Calculated properties

Compound & Space group & Theory & Result \\
\hline
Ti$_{4}$NbCo & P4/mmm & r²SCAN & C11 230 GPa; C12 69.2 GPa; C13 118 GPa; C33 145 GPa; C44 53.5 GPa; C66 30.3 GPa \\
SrAg$_{4}$Bi & F$\bar{4}$3m & r²SCAN & C11 91.4 GPa; C12 53.9 GPa; C44 26.0 GPa \\
anti-PbCl2-type rubidium sulphide & - & r2SCAN+rVV10 & C11 22.2 GPa; C12 13.3 GPa; C13 13.4 GPa; C22 30.7 GPa; C23 16.2 GPa; C33 35.4 GPa \\
Mo$_{2}$NiRh & Pmmn & r²SCAN & C11 492 GPa; C12 146 GPa; C13 183 GPa; C22 498 GPa; C23 177 GPa; C33 452 GPa \\
C20H22Mo2N2O8 & P-1 & r2SCAN+rVV10 & C11 18.6 GPa; C12 12.5 GPa; C13 10.3 GPa; C22 25.3 GPa; C23 9.3 GPa; C33 21.6 GPa \\
BiAlO$_{4}$ & Cmmm & r²SCAN & C11 484 GPa; C12 10.0 GPa; C13 78.3 GPa; C22 350 GPa; C23 183 GPa; C33 389 GPa \\
CaLaBiFeO$_{6}$ & Pc & r2SCAN+U & C46 6.2 GPa \\
Sr$_{2}$CaAl$_{2}$As$_{4}$ & C2/m & r2SCAN+rVV10 & C44 21.3 GPa; C55 21.6 GPa; C66 31.8 GPa; C15 1.7 GPa; C25 -3.1 GPa; C35 5.0 GPa \\
BaSrCuS$_{3}$ & Cmcm & r2SCAN+rVV10 & C11 92.0 GPa; C12 29.7 GPa; C13 13.9 GPa; C22 40.6 GPa; C23 24.3 GPa; C33 66.4 GPa \\
K$_{2}$(H$_{6}$TeO$_{6}$)(NO$_{3}$)$_{2}$·2H$_{2}$O & P2$_{1}$/c & r²SCAN & C44 11.3 GPa; C55 15.0 GPa; C66 11.2 GPa; C15 -3.2 GPa; C25 -6.4 GPa; C35 -5.4 GPa \\
MnAu$_{4}$Sn & P4/mmm & r²SCAN & C11 122 GPa; C12 108 GPa; C13 102 GPa; C33 172 GPa; C44 29.7 GPa; C66 49.0 GPa \\
CaNi4B4 & P42/n & r²SCAN & C11 274 GPa; C12 118 GPa; C13 138 GPa; C33 379 GPa; C44 76.9 GPa; C66 80.2 GPa \\
Ca$_{2}$AlSi$_{3}$ & Imm2 & r²SCAN & C44 50.9 GPa; C55 46.9 GPa; C66 47.6 GPa \\
Sc7Ir2Se2 & Imm2 & r²SCAN & C44 32.9 GPa; C55 53.3 GPa; C66 57.7 GPa \\
C4H5ON2Br & P-1 & r2SCAN+rVV10 & C45 -0.3 GPa; C46 2.2 GPa; C56 -2.0 GPa \\
Bi$_{2}$InTaO$_{7}$ & Imma & r²SCAN & C11 231 GPa; C12 120 GPa; C13 100 GPa; C22 330 GPa; C23 117 GPa; C33 255 GPa \\
Nb$_{2}$Ir$_{2}$GaSb & I$\bar{4}$2d & r²SCAN & C11 280 GPa; C12 148 GPa; C13 148 GPa; C33 277 GPa; C44 88.1 GPa; C66 89.6 GPa \\
BaInF5 & C2/c & r²SCAN & C46 -9.0 GPa \\
Sc$_{6}$GeAs$_{3}$S$_{2}$ & C2/m & r²SCAN & C44 83.2 GPa; C55 56.4 GPa; C66 52.4 GPa; C15 15.4 GPa; C25 -8.7 GPa; C35 -5.1 GPa \\
VOSe & P3m1 & r2SCAN+rVV10 & C11 181 GPa; C12 85.0 GPa; C13 16.0 GPa; C33 42.8 GPa; C44 4.9 GPa; C14 0.7 GPa \\
La4Ti5Si4O22 & C2/m & r2SCAN+U & C44 48.6 GPa; C55 90.0 GPa; C66 87.1 GPa; C15 -1.8 GPa; C25 1.8 GPa; C35 -1.5 GPa \\
Rb$_{5}$Te$_{3}$ & I4/m & r2SCAN+rVV10 & C11 29.7 GPa; C12 11.3 GPa; C13 9.1 GPa; C33 28.0 GPa; C44 8.1 GPa; C66 12.4 GPa \\
Ag3CrF7 & Cm & r2SCAN+U & C44 15.2 GPa; C55 16.1 GPa; C66 18.4 GPa; C15 11.2 GPa; C25 -1.1 GPa; C35 4.3 GPa \\
NaPb$_{2}$IO$_{6}$ & P2$_{1}$/c & r²SCAN & C46 -3.5 GPa \\